Computed values

Ba$_6$Y$_2$Al$_4$O$_{15}$ (P2/c, No. 13) by r²SCAN shifted to the HSE06 gap => refractive index n (λ → ∞) 1.83, ε$_{inf}$ 3.35, refractive index at 589 nm 1.86, long-wavelength Δn 0.020, Δn at 589 nm 0.021, Abbe's number 46
Na2AgPaSe4 (P2/m) by r²SCAN+rVV10 shifted to the HSE06 gap => refractive index n (λ → ∞) 2.66, ε$_{inf}$ 7.10, refractive index at 589 nm 2.98, long-wavelength Δn 0.433, Δn at 589 nm 1.415, direct optical absorption onset E$_{onset}$ at 1 μm⁻¹ 1.60 eV
Bi$_5$Fe$_2$O$_{12}$ (C2/m, No. 12) by r²SCAN+U shifted to the HSE06 gap => refractive index n (λ → ∞) 3.21, ε$_{inf}$ 10.3, refractive index at 589 nm 2.81, long-wavelength Δn 0.523, Δn at 589 nm 0.582, direct optical absorption onset E$_{onset}$ at 1 μm⁻¹ 0.70 eV
GeNTe (C2/m) by r²SCAN+rVV10 shifted to the HSE06 gap => refractive index n (λ → ∞) 5.45, ε$_{inf}$ 29.7, long-wavelength Δn 3.676, Δn at 589 nm 1.423, direct optical absorption onset E$_{onset}$ at 1 μm⁻¹ 0.83 eV, calculated blueshift of the absorption onset from the bandgap 0.07 eV
Mg$_5$Ti$_{13}$O$_{30}$ (Cm, No. 8) by r²SCAN+U shifted to the HSE06 gap => refractive index n (λ → ∞) 2.33, ε$_{inf}$ 5.45, refractive index at 589 nm 2.00, long-wavelength Δn 0.205, Δn at 589 nm 0.183, direct optical absorption onset E$_{onset}$ at 1 μm⁻¹ 1.02 eV
CsSr$_2$Nb$_3$O$_{10}$ (P4/mmm, No. 123) by r²SCAN shifted to the HSE06 gap => refractive index n (λ → ∞) 2.04, ε$_{inf}$ 4.15, refractive index at 589 nm 2.09, long-wavelength Δn 0.044, Δn at 589 nm 0.038, Abbe's number 26
K$_3$LiCd$_2$H$_8$ (P-3m1, No. 164) by r²SCAN shifted to the HSE06 gap => refractive index n (λ → ∞) 1.78, ε$_{inf}$ 3.15, refractive index at 589 nm 1.83, long-wavelength Δn 0.002, Δn at 589 nm 0.000, Abbe's number 22
C$_{17}$H$_{16}$BrNO$_3$S (P-1, No. 2) by r²SCAN+rVV10 shifted to the HSE06 gap => refractive index n (λ → ∞) 1.77, ε$_{inf}$ 3.15, refractive index at 589 nm 1.82, long-wavelength Δn 0.142, Δn at 589 nm 0.159, Abbe's number 24
HoCrTeO$_6$ (P-31c, No. 163) by r²SCAN+U shifted to the HSE06 gap => refractive index n (λ → ∞) 1.94, ε$_{inf}$ 3.76, refractive index at 589 nm 1.97, long-wavelength Δn 0.086, Δn at 589 nm 0.094, Abbe's number 40
GaCrTeO$_6$ (P4$_2$nm, No. 102) by r²SCAN+U shifted to the HSE06 gap => refractive index n (λ → ∞) 2.02, ε$_{inf}$ 4.09, refractive index at 589 nm 2.07, long-wavelength Δn 0.122, Δn at 589 nm 0.127, Abbe's number 34
C$_{12}$H$_{26}$Br$_2$N$_2$O$_2$ (P-1, No. 2) by r²SCAN+rVV10 shifted to the HSE06 gap => refractive index n (λ → ∞) 1.64, ε$_{inf}$ 2.69, refractive index at 589 nm 1.66, long-wavelength Δn 0.023, Δn at 589 nm 0.025, Abbe's number 55
Mg$_3$IrO$_6$ (R-3, No. 148) by r²SCAN shifted to the HSE06 gap => refractive index n (λ → ∞) 2.44, ε$_{inf}$ 5.96, refractive index at 589 nm 3.30, long-wavelength Δn 0.029, Δn at 589 nm 0.273, direct optical absorption onset E$_{onset}$ at 1 μm⁻¹ 2.09 eV